Calculated properties

crystal & symmetry & theory & result \\
\hline
AuInSb₂ & No. 123 & PET-OMat-S (machine-learned potential) & unit cell volume 103.1 Å³; number of atoms in the cell 4; volume per atom 25.78 Å³ \\
TaV₂C₂ & No. 166 & DFT-r2SCAN & unit cell volume (hexagonal axes) 166.1 Å³; number of formula units Z 3 \\